Task: estimate the r²SCAN result for KNaTiBr6 (P312).
Answer: electronic band gap at the r2SCAN level without SOC 1.96 eV

Q: What does r²SCAN give for orthorhombic AlRb<sub>2</sub>CsAs<sub>2</sub> (No. 72)?
A: The electronic band gap at the r2SCAN level without SOC is 0.73 eV.

Task: estimate the r²SCAN result for orthorhombic Cd<sub>3</sub>BO<sub>7</sub>P (No. 33).
Answer: electronic band gap at the r2SCAN level without SOC 2.77 eV